Computed values

formula & symmetry & system & experiment & functional & remark & result \\
\hline
Ti8Ir2Ga & C2/m & - & - & HISS & - & density of states within about 0.4 eV of the Fermi level 0.486 states/eV per atom \\
Na2Ga2GeO6 & C2/m & Na on Ga's site & - & r2SCAN with HSE06 band edges & further charges may be stable & zero phonon line (electron capture at charge -1) 2.76 eV; relaxation energy (electron capture at charge -1) 1.21 eV; mean phonon energy (electron capture at charge -1) 58 meV; lower bound on the Huang Rhys factor (electron capture at charge -1) 20.7; classical barrier to nonradiative capture (electron capture at charge -1) 0.50 eV; emission peak if radiative (electron capture at charge -1) 1.56 eV \\
FeSi-type CoGe & - & - & CoGe (Ni3Sn4 type, C2/m): density 8.24 g/cm³ (pycnometric) & PBEsol & - & density 9.17 g/cm³; energy above competing phases 7 meV/atom; states at Fermi level 0.25 per eV per atom \\
P-4m2 InGaP2(100) [zincblende (110)] on F-43m InP(110) & - & - & - & r2SCAN+rVV10 with HSE06 band edges & - & valence offset (film less substrate) 0.00125 eV; conduction offset (film less substrate) 0.400 eV \\
tetragonal LaNbIr2Al & No. 119 & - & - & r2SCAN & - & quadrupole coupling size (Nb) 35.5 MHz; highest NQR line (Nb) 5.92 MHz; field gradient Vzz (Al) 0.43 ×10²¹ V/m²; field gradient's asymmetry (Al) 0.00; quadrupole coupling size (Al) 1.52 MHz; highest NQR line (Al) 0.456 MHz \\
orthorhombic TiGe2SiO8 & No. 65 & - & - & MACE-MPA-0 (machine-learned potential) & - & shear modulus (Hill average) 138.5 GPa; Young's modulus (Hill average) 343.2 GPa; Poisson's ratio (Hill average) 0.239; longitudinal speed of sound in a polycrystal 8.892 km/s; transverse speed of sound in a polycrystal 5.207 km/s; elastic Debye temperature 812.7 K \\
CaZrN2 & Imma & - & - & HSE03+SOC & - & density of states within about 0.4 eV of the Fermi level 0.044 states/eV per atom \\
6H-SiC(000-1)/PdBi2 interface & - & - & - & r2SCAN with HSE06 band edges & this method failed its lab check & electron barrier 1.03 eV; hole barrier 1.88 eV \\
rhombohedral BaAu6Ge3 & No. 146 & - & - & r2SCAN & - & mean interband ε2 from 800 to 2500 nm 38 \\
tetragonal Nb4MoGe3 & No. 140 & - & - & r2SCAN & - & resistivity times mean free path along worst axis 21.6 ×10⁻¹⁶ Ω m² \\
cubic Ba4Zr3PbO12 & No. 229 & +1.6% uniaxial deformation along [111], cell otherwise fixed & - & r2SCAN & - & lowest optical phonon at the zone centre (negative if imaginary) 57.38 cm⁻¹ \\
trigonal LaCrTaO6 & No. 163 & - & - & r2SCAN+U & - & field gradient Vzz (O) 3.29 ×10²¹ V/m²; field gradient's asymmetry (O) 0.20; quadrupole coupling size (O) 2.03 MHz; highest NQR line (O) 0.605 MHz \\